First-principles data

According to r²SCAN, Y2In on SiGe(001) has an interface energy per unit area of -1.07 J m⁻².
According to r²SCAN, CaSn3 on 3C-SiC(001) has an interface energy per unit area of 1.65 J m⁻².
According to r²SCAN, ScP on 6H-SiC(000-1) has an interface energy per unit area of 1.92 J m⁻².
At the r²SCAN level, Ru2Si on Si(110), with O segregated at the interface shows an interface energy per unit area of -1.45 J m⁻².
According to r²SCAN, IrSi on In2AsP(001) has an interface energy per unit area of 1.15 J m⁻².
According to r²SCAN, Zr5Si3 on 6H-SiC(0001) has an interface energy per unit area of 1.73 J m⁻².
According to r²SCAN, ZrNi2Si2 on GaN(0001) has an interface energy per unit area of 0.60 J m⁻².
According to r²SCAN, Ti2AlN on ZnO(0001) has an interface energy per unit area of -4.93 J m⁻².
At the r²SCAN level, NbS on AlN(0001) shows an interface energy per unit area of 1.24 J m⁻².
According to r²SCAN, Pt3Te4 on ZnO(10-10) has an interface energy per unit area of 0.88 J m⁻².
According to r²SCAN, Sc on H-terminated diamond(001) has an interface energy per unit area of 1.35 J m⁻².
According to r²SCAN, Be5Au on β-Ga2O3(100) has an interface energy per unit area of -3.96 J m⁻².
According to r²SCAN, TiIr3 on ZnS(110) has an interface energy per unit area of 1.12 J m⁻².
At the r²SCAN level, K on BP(110) shows an interface energy per unit area of 0.94 J m⁻².
At the r²SCAN level, RhGa on ZnO(0001) shows an interface energy per unit area of 1.50 J m⁻².
At the r²SCAN level, Ni5Ga3 on Si(001) shows an interface energy per unit area of 0.05 J m⁻².
At the r²SCAN level, TaB on AlGaSb2(001) shows an interface energy per unit area of 2.14 J m⁻².
At the r²SCAN level, Ir2Si on Si(001), with segregated Zr shows an interface energy per unit area of -0.46 J m⁻².
At the r²SCAN level, ScSi on diamond(110) shows an interface energy per unit area of 3.36 J m⁻².